| Compound | Symmetry | Theory | Result |
|---|---|---|---|
| CaLa₄Zn | P4/mmm | r²SCAN | worst-axis resistivity scaling figure of merit ρ_0 × λ 36.7 ×10⁻¹⁶ Ω m² |
| CuAuZn₅ | Imma | r²SCAN | worst-axis resistivity scaling figure of merit ρ_0 × λ 16.1 ×10⁻¹⁶ Ω m² |
| SrAg9Bi2 | R-3m | r²SCAN | worst-axis resistivity scaling figure of merit ρ_0 × λ 21.9 ×10⁻¹⁶ Ω m² |
| Sc2CoSi2 | C2/m | r²SCAN | worst-axis resistivity scaling figure of merit ρ_0 × λ 43.8 ×10⁻¹⁶ Ω m²; spin polarisation of the current 12 % |